Computed values

* R-3 YI3(0001) on Pmn21 Cu2CdSiS4(010): r²SCAN+rVV10 ideal work of separation 0.222 J m-2, shortest interatomic distance across the interface 3.65 angstrom, interface dipole Δ -0.0973 eV